Task: estimate the HSE06 result for a Si_O center in melt-quenched amorphous Al2HfO5 (site-averaged) (remark: this method missed its lab check; a learned potential made the glass).
Answer: vertical defect level above Ev, charge state +1 to +2 2.13 eV, Ec − E_vert(+1→+2) 3.60 eV, vertical defect level above Ev, charge state +1 to 0 5.00 eV, Ec − E_vert(+1→0) 0.73 eV, vertical defect level above Ev, charge state 0 to +1 2.45 eV and Ec − E_vert(0→+1) 3.28 eV